Ce(CO3)F (cerium carbonate fluoride) [P-62c] was studied in r²SCAN+U, where its max. phonon frequency equals 1569 1/cm, its average phonon frequency equals 490 1/cm, its first-moment Debye temperature equals 940 K, its largest gap in the vibrational density of states (VDOS) equals 304 1/cm, its ZPVE equals 91.1 meV per atom and its cv at 298 K equals 0.464 kJ/(kg K).
SrIn2SnCl6 [R3] was studied in r²SCAN+rVV10 shifted to the HSE06 gap, where its E_onset (direct absorption, α = 1/μm) equals 3.45 eV, its calculated offset of the absorption onset above the band gap equals 0.01 eV, its E_onset (direct absorption, α = 10/μm) equals 3.76 eV, its direct absorption coefficient at 589 nm equals 0.00 per μm and its ideal solar cell efficiency η (thickness L = 0.5 μm, direct absorption) equals 1.4 %.
Within hybrid DFT (HSE06), SrTmNpO6 [P-31c] (remark: 4f levels left out) is found to have a calculated min. direct gap of 3.21 eV, a calculated band gap with SOC of 2.85 eV and a calculated smallest direct gap including spin–orbit coupling (SOC) of 2.87 eV.
Cu5V2O9 [P-6m2] was studied in r²SCAN+U, where its V/N equals 18.2 Å3/atom.
Within DFT (r2SCAN), Y4CAsSe2 [P2/m] is found to have a volume-normalised absorption cross-section of a small spherical particle in water over 400–700 nm of 11 μm²/μm³ and a volume-normalised absorption cross-section of a small spherical particle in water over 700–1350 nm of 12 μm²/μm³.
Cs3Mn3GaAsF9 [P2] was studied in DFT (r2SCAN), where its max. AM spin splitting equals 0.25 eV, its mean altermagnetic spin-splitting energy ⟨ΔE⟩ equals 0.088 eV and its energy gain of the most stable altermagnetic configuration over the lowest non-altermagnetic one equals 2.0 meV per magnetic atom.
Within r²SCAN+rVV10, a film of LiC(101) on hexagonal BN(0001) is found to have a work of interfacial separation of 0.291 J/m^2, a minimum distance across the interface d_min of 2.73 Å and an interface dipole Δ of 0.266 eV.
A dilute W solute in L12 Cu3Al [Pm-3m] was studied in DFT (r2SCAN) (remark: it replaces Cu), where its ΔH_sol at saturation equals 1.68 eV and its volume change equals 5.9 Å³ per solute atom.